1. tetragonal AgZn₂InS₄ (I-42m): HSE06 hybrid DFT κL along a at 300 K (HSE06, BTE) 5.03 W/m-K, HSE06-BTE κl ∥ b at 300 K 5.03 W/m-K, c-axis lattice thermal conductivity at 300 K from the Boltzmann transport equation with HSE06 4.79 W/m-K, HSE06 BTE mean free path Λ50 at 50% thermal conductivity accumulation at 300 K 112.4 nm, mean phonon thermal conductivity κph at 300 K for isotopically pure material (Boltzmann transport, HSE06) 5.01 W/m-K, 4ph share of the total scattering rate of heat-carrying phonons at 300 K (HSE06 phonon BTE) 26.8 %